Experiment gives CaH4P2O8 (P-1) a density of 2.58 g/cm³ (triclinic). We ran r2SCAN+rVV10 on CaH4P2O8 [P-1] and found that its density is 2.66 g cm⁻³, its decomposition energy ΔEd (compound minus competing phases) is -8 meV atom⁻¹ and its cohesive energy per atom is 4.88 eV per atom. When intermetallic Gd2Co2Cu [Immm] is calculated with r2SCAN meta-GGA, the density is 8.97 g cm⁻³, the decomposition energy ΔEd (compound minus competing phases) is 55 meV atom⁻¹, the cohesive energy per atom is 4.35 eV per atom and the electronic density of states at the Fermi level N(EF) is 0.61 per eV per atom. We ran r2SCAN+D3(BJ) on Sn3S5Te [P31m] and found that its density is 4.777 g cm⁻³, its mean nearest-neighbour distance is 2.594 Å, its lattice parameter a is 6.467 Å, its c is 6.180 Å and its mean distance between the tin site and the 6 closest atoms is 2.634 Å. When amorphous antimony-sulfur (27 at.% Sb and 73 at.% S) is calculated with r2SCAN+rVV10, the density is 3.458 g cm⁻³ and the average bond length is 2.391 Å.